First-principles data

Hf$_{2}$ZnN in #194
functional: SOGGA
unit cell volume (Z = 2): 121.0 Å³
volume per atom: 15.12 Å³

CaMgZr$_{2}$N$_{4}$ in #166
functional: r²SCAN
unit cell volume (hexagonal axes): 296.6 Å³
number of atoms in the cell: 24

ZnSnAs$_{2}$ in #156
functional: PBE
unit cell volume (Z = 1): 105.0 Å³
volume per atom: 26.25 Å³

C$_{18}$H$_{4}$Cl$_{4}$Sb$_{4}$S$_{4}$ in #2
functional: HSE06+D3
remark: doubtful: it relaxed to a cell whose proportions differ from the given one's by over 8%
unit cell volume: 628.4 Å³
number of formula units Z: 1
volume per atom: 18.48 Å³

Sr$_{5}$Ca$_{2}$Hf$_{7}$(BO$_{3}$)$_{14}$ in #2
functional: PBE0
unit cell volume (Z = 1): 835.8 Å³

sylvite (KCl)
functional: LAK
unit cell volume (8 atoms): 241.0 Å³
volume per atom: 30.12 Å³

Ba$_{7}$Ir$_{2}$O$_{13}$ in #1
functional: r²SCAN
unit cell volume (Z = 1): 402.4 Å³
volume per atom: 18.29 Å³

α-PtO$_{2}$ in #164
functional: rev-vdW-DF2
unit cell volume (Z = 1): 35.09 Å³

cubic BAs
functional: CHGNet 0.3.0 (machine-learned potential)
unit cell volume (Z = 4): 113.8 Å³

BaY(BO$_{3}$)(CO$_{3}$) in #11
functional: PBE
unit cell volume: 269.2 Å³
number of formula units Z: 2
volume per atom: 13.46 Å³

GdLuGaAlO$_{6}$ in #4
functional: HSE06
unit cell volume (20 atoms): 211.4 Å³

spinel ZnIn$_{2}$O$_{4}$ in #227
functional: HSE06
unit cell volume: 710.6 Å³
number of formula units Z: 8

Cs$_{3}$As$_{5}$O$_{9}$ in #157
functional: r²SCAN
unit cell volume: 385.7 Å³
number of atoms in the cell: 17

K$_{2}$FeGeTe$_{4}$ in #121
functional: SevenNet-l3i5+D3(BJ) (machine-learned potential)
unit cell volume: 490.6 Å³
number of formula units Z: 2

AlGaP2O8 in C2
functional: HSE06
unit cell volume: 365.0 Å³
number of formula units Z: 2

Mg$_{2}$CaBN$_{3}$ in #194
functional: r²SCAN
unit cell volume: 201.0 Å³
number of atoms in the cell: 14
volume per atom: 14.35 Å³